## monoclinic NbHf<sub>2</sub>TiO<sub>8</sub> (No. 12)
SevenNet-0 (machine-learned potential) results
conventional cell volume: 291.6 Å³
number of formula units Z: 2

## orthorhombic Li<sub>12</sub>O<sub>7</sub> (No. 47)
r2SCAN meta-GGA results
conventional cell volume: 157.3 Å³
number of formula units Z: 1

## tetragonal Rh<sub>2</sub>La<sub>2</sub>AsPO<sub>2</sub> (No. 99)
r2SCAN meta-GGA results
conventional cell volume (8 atoms): 143.0 Å³

## monoclinic TiHfSi<sub>2</sub> (No. 11)
DFT (PBEsol) results
conventional cell volume: 126.0 Å³
number of formula units Z: 2

## rhombohedral CsS<sub>3</sub>F (No. 160)
DFT (PBEsol) results
conventional cell volume (hexagonal axes, 15 atoms): 518.6 Å³

## NaBiHf2O6 (R3)
r2SCAN meta-GGA results
conventional cell volume (hexagonal axes): 402.1 Å³
number of formula units Z: 3
volume per atom: 13.40 Å³

## monoclinic V<sub>2</sub>ZnTe<sub>4</sub> (No. 12)
MACE-MPA-0 (machine-learned potential) results
conventional cell volume: 344.8 Å³
number of formula units Z: 2

## trigonal Mg<sub>2</sub>STe (No. 156)
PBEsol0+SOC results
conventional cell volume: 327.3 Å³
number of formula units Z: 3
volume per atom: 27.27 Å³

## orthorhombic RuNbSi<sub>2</sub> (No. 62)
DFT-LDA results
conventional cell volume (Z = 12): 665.8 Å³
volume per atom: 13.87 Å³

## tetragonal Pt<sub>8</sub>Te (No. 139)
PET-OMat-S (machine-learned potential) results
conventional cell volume: 294.1 Å³
number of formula units Z: 2

## V3S4 (C2/m)
MACE-MPA-0 (machine-learned potential) results
remark: not the ground state
conventional cell volume: 214.5 Å³
number of atoms in the cell: 14

## rhombohedral Ag<sub>3</sub>Pd<sub>2</sub> (No. 166)
r²SCAN+rVV10 results
conventional cell volume (hexagonal axes, 15 atoms): 238.7 Å³
volume per atom: 15.91 Å³

## SrGa2Se4 (Ama2)
r²SCAN+D3 results
conventional cell volume (28 atoms): 746.2 Å³
volume per atom: 26.65 Å³

## monoclinic W<sub>3</sub>Ti<sub>2</sub> (No. 12)
DFT (PBEsol) results
conventional cell volume: 156.9 Å³
number of atoms in the cell: 10
volume per atom: 15.69 Å³

## cubic Fe<sub>4</sub>Cu<sub>3</sub>HoO<sub>12</sub> (No. 204)
r²SCAN+U results
conventional cell volume (40 atoms): 398.0 Å³

## In7As4Sb3 (R3m)
PET-OMat-S+D3(BJ) (machine-learned potential) results
conventional cell volume (hexagonal axes, 42 atoms): 1315 Å³

## galena (PbS) (Fm-3m)
DFT (PBE) results
conventional cell volume: 216.8 Å³
number of atoms in the cell: 8

## monoclinic ordered MoS<sub>0.5</sub>Se<sub>1.5</sub> (No. 8)
rev-vdW-DF2 results
conventional cell volume: 494.8 Å³
number of atoms in the cell: 24

## cubic AlCuIrNb (No. 216)
r2SCAN meta-GGA results
conventional cell volume (Z = 4): 233.8 Å³
volume per atom: 14.62 Å³

## Sr2AuAs (Amm2)
r²SCAN+rVV10 results
conventional cell volume: 227.0 Å³
number of atoms in the cell: 8

## Ge2SiAs (R-3m)
r²SCAN+D4 results
conventional cell volume (hexagonal axes): 538.8 Å³
number of formula units Z: 6

## orthorhombic Ni<sub>2</sub>Pd<sub>3</sub>MnFe<sub>2</sub> (No. 47)
DFT-LDA results
remark: not the ground state
conventional cell volume (8 atoms): 96.14 Å³
volume per atom: 12.02 Å³

## triclinic C<sub>8</sub>H<sub>10</sub>N<sub>2</sub>O<sub>6</sub> (No. 1)
r²SCAN+D3(BJ) results
conventional cell volume (Z = 1): 232.7 Å³

## tetragonal Mg<sub>2</sub>BaCsF<sub>7</sub> (No. 123)
r2SCAN meta-GGA results
conventional cell volume (Z = 1): 175.4 Å³
volume per atom: 15.95 Å³

## tetragonal Cu<sub>3</sub>Pt<sub>2</sub>Fe<sub>2</sub> (No. 139)
DFT (PBE) results
conventional cell volume (Z = 2): 184.2 Å³

## tetragonal SnAl<sub>2</sub>ZnN<sub>4</sub> (No. 82)
r2SCAN meta-GGA results
conventional cell volume: 189.0 Å³
number of formula units Z: 2

## monoclinic Ti<sub>4</sub>W (No. 12)
r²SCAN+SOC results
conventional cell volume: 167.5 Å³
number of formula units Z: 2

## CaC2 (I4/mmm)
PBE+D3(BJ) results
conventional cell volume (Z = 2): 93.81 Å³
volume per atom: 15.64 Å³

## tetragonal NbTiSr<sub>2</sub>O<sub>6</sub> (No. 123)
WC results
conventional cell volume: 124.8 Å³
number of formula units Z: 1
volume per atom: 12.48 Å³

## rhombohedral Fe<sub>4</sub>Ba<sub>3</sub>O<sub>8</sub>Br<sub>2</sub> (No. 148)
DFT (PBE) results
conventional cell volume (hexagonal axes, 51 atoms): 1016 Å³

## monoclinic VXe<sub>15</sub>N<sub>16</sub>H<sub>16</sub>O<sub>48</sub>F<sub>32</sub> (No. 8)
r2SCAN meta-GGA results
conventional cell volume (256 atoms): 3932 Å³

## hexagonal Bi<sub>2</sub>CoHf<sub>6</sub> (No. 189)
r2SCAN meta-GGA results
conventional cell volume: 191.1 Å³
number of atoms in the cell: 9